With PBE+D3(BJ), we obtain for 2H-WSe2 a cell volume V (6 atoms) of 119.2 Å³.
With r2SCAN+rVV10, we obtain for C7H4Cl2O in P21/c, monoclinic a cell volume V of 652.4 Å³ and a number of atoms in the cell of 56.
With DFT-PBEsol, we obtain for Sn2SiGe2 in Cm, monoclinic a cell volume V of 531.0 Å³ and a number of formula units Z of 4.
With vdW-DF-cx, we obtain for CaIn2O2Cl4 in C2/m, monoclinic a cell volume V (Z = 2) of 395.5 Å³ and a volume per atom of 21.97 Å³.
Calculations on InSbF6 in C2/m, monoclinic with DFT (r2SCAN) yield a cell volume V (Z = 2) of 287.0 Å³ and a volume per atom of 17.94 Å³.
With r2SCAN+rVV10, we obtain for LiCr4Rh(CO)20(C2HNF2)3(CN)F2 in P1, triclinic a cell volume V of 890.8 Å³ and a number of formula units Z of 1.
Calculations on MnInNO in Pmc21, orthorhombic with MACE-MPA-0 (machine-learned potential) (remark: not the ground state) yield a cell volume V (Z = 2) of 123.3 Å³.
With DFT-PBEsol, we obtain for HfTiSi2C4 in P3m1, trigonal a cell volume V (8 atoms) of 98.13 Å³.
With DFT-PBE, we obtain for cubic Laves phase ZrNi2 a cell volume V (Z = 8) of 338.6 Å³.
Calculations on CaMg2CdTe3Se in C2/m with DFT-PBEsol yield a cell volume V of 422.5 Å³, a number of atoms in the cell of 16 and a volume per atom of 26.41 Å³.
Calculations on Heusler Rh2MnPb with DFT-PBE yield a cell volume V (Z = 4) of 262.1 Å³.
Calculations on NiSnP2S6 in R3, rhombohedral with r2SCAN+rVV10 yield a cell volume V (hexagonal axes) of 643.8 Å³, a number of formula units Z of 3 and a volume per atom of 21.46 Å³.